| crystal | symmetry | functional | remark | magnetic moment [μB/formula unit] |
|---|---|---|---|---|
| WAl4 | Cmmm | r2SCAN | the magnetic order is undecided | 0.8 |